Simulation summary

lithium thiophosphate [Pmn2₁] | r²SCAN | refractive indices for light polarised (along a) 1.960 | refractive indices for light polarised (along b) 1.957 | refractive indices for light polarised (along c) 1.980
HfTlNaCl₆ [P3̄1c] | r2SCAN+rVV10 | energy above hull 38 meV/atom | cohesive energy 3.98 eV/atom | density 3.87 g/cm³ | formation energy with spin-orbit coupling -1.956 eV/atom
RhRu₄Ti₅ (101) surface [P4/mmm], t_film = 12.0 Å | r2SCAN+SOC | density of states within about 0.2 eV of the Fermi level 0.656 states/eV per atom
PbCs₂Te₂ [Ibam], (001)-plane biaxial strain: +1.2% | HSE (remark: doubtful) | hole mass (harmonic mean over directions) 4.774 m_e
C₁₄H₁₄Cl₂ZnN₂O [P1̄] | PBEsol+D3(BJ) (remark: doubtful) | electron effective mass 5.66 m_e
HfO2 [Pca21], Al on Hf's site next to Ti on Hf's site | PBE0 | transition level above valence band (0/-1) 1.41 eV | transition level above valence band (-1/-2) 4.41 eV | transition level above valence band (-2/-3) 5.71 eV
ordered BaPd₂Sb₀.₅As₁.₅ [P4̄m2] | r²SCAN | width of hyperbolic range 0.00 eV | mean interband ε2 from 800 to 2500 nm 30
ZrMgN₂ [R3̄m] | r²SCAN | field gradient's asymmetry (N) 0.00 | quadrupole coupling size (N) 0.085 MHz | highest NQR line (N) 0.064 MHz
V₂RbAsO₈ [P3̄] | HSE | calculated band gap 4.21 eV
C₁₄H₁₄N₂S₃ [P1̄] | r2SCAN+rVV10 | electron effective mass 1.80 m_e
Au₂Nb [P6/mmm] | revTPSS | formation energy -0.17 eV/atom
YNi4Ga [Cmmm] | r²SCAN | reflectance (450 nm) 56 % | reflectance (550 nm) 63 % | reflectance (633 nm) 63 % | reflectance (650 nm) 63 %
V₂CoS₆ [C2/m], temp. 600 K | r2SCAN+rVV10 | median speed (heat carriers along the best direction) 2.7 km/s | median lifetime (heat carriers along the best direction) 5.3 ps
scandium aluminate (001) (Pnma)/potassium auride oxide (110) (Pm3̄m) heterojunction | r2SCAN+rVV10 with HSE06 band edges | valence offset (film less substrate) -0.83 eV | conduction offset (film less substrate) 4.30 eV
Zn₃Hg₃Se₅Te [P3m1] | GGA-PBEsol | volume 26.5 Å³/atom
potassium tetrachlorocobaltate [P2₁/m] | r2SCAN+U+rVV10 | Curie Weiss temperature -3.8 K
HoMn2Al2C [P4/mmm] | r2SCAN+DMFT at 600 K with a fixed double counting, paramagnetic, with an assumed rate for phonons | resistivity at 600 K by DMFT 139 μΩ cm
Co6NiPd [Pm], Pm order with 67% unlike pairs | PBEsol+DMFT | largest lasting moment of a d shell in the paramagnet 0.975 μB | largest instantaneous moment of a d shell 1.682 μB | mass enhancement of the quasiparticles 2.401
W₂ScCuO₈ [P1̄], electrons as charge carriers | r2SCAN + spin-orbit coupling (remark: The undoped crystal's own electrons and holes change the coefficient by 10 μV/K or more up to 10¹⁹ per cm³ at 900 K, and the second set's often at heavier doping and lower temperature too. Those values hang on the gap, and on giving electrons and holes the same relaxation time. r2SCAN usually makes a gap too narrow. HSE06 gives these bands a gap of 2.08 eV) | Seebeck coefficient at 900 K (doping 1e+18 per cm³) -466 μV/K | Seebeck coefficient at 900 K (doping 1e+19 per cm³) -582 μV/K | Seebeck coefficient at 900 K (doping 1e+20 per cm³) -396 μV/K | Seebeck coefficient at 900 K (doping 1e+21 per cm³) -201 μV/K
Al₃CoLu₂ [P6₃/mmc] | r²SCAN | mean Bader charge (Lu) 1.36 e | mean Bader charge (Co) -1.90 e | mean Bader charge (Al) -0.27 e
PbNa₃K₃Cl₈ [R3̄m] | r2SCAN+rVV10 | mean Bader basin volume (K) 21.0 Å³ | mean Bader basin volume (Na) 9.5 Å³ | mean Bader basin volume (Pb) 23.6 Å³ | mean Bader basin volume (Cl) 36.3 Å³
MoV₉ (110) surface [C2/m], t_film = 8.0 Å | GGA-PBEsol | density of states within about 0.2 eV of the Fermi level 1.440 states/eV per atom
CrCs₂ClBr₅ [I4mm], (001) in-plane biaxial strain of +2.4%, no out-of-plane cell relaxation | PBEsol+DMFT | largest lasting moment of a d shell in the paramagnet 3.126 μB | largest instantaneous moment of a d shell 3.363 μB
InCu₂O₄ [I4₁/a] | GGA-PBEsol (remark: doubtful; without LO-TO splitting) | highest zone-center phonon 640 cm-1
VOF2 [P1] | r2SCAN+U | electron effective mass 13.00 m_e
SnCu₄Au [F4̄3m], neutral V_Sn defect, 24-atom supercell, referenced to the pure elements | optB88-vdW (remark: doubtful: it includes the strain energy of another functional's geometry) | formation energy 0.70 eV
TiGeSb [P4/nmm] | r²SCAN | bulk modulus 107 GPa
Pt₆NiCo₂ [Fmmm] | r²SCAN | calculated band gap 0.00 eV
Rb2AuGaH6 [Cm] | r2SCAN shifted to the HSE06 gap | onset of direct absorption at 1 per μm 4.88 eV | calculated onset above band gap 0.07 eV | onset of direct absorption at 10 per μm 4.91 eV | direct absorption at 589 nm 0.00 per μm | efficiency of an ideal solar cell 0.5 μm thick by direct absorption 0.0 %
Pm-3m TaIr3(110) on F-43m BAs(110) | r2SCAN+rVV10 (remark: this method failed a lab check: work of separation) | work of separation 3.93 J/m²
ZnTe [F-43m] | r2SCAN+rVV10 | energy above competing phases -365 meV/atom
WO3 [P4/nmm], +3% shear strain between [001] and [110] | r²SCAN | lowest optical phonon at the zone centre (negative if imaginary) -173.3 cm⁻¹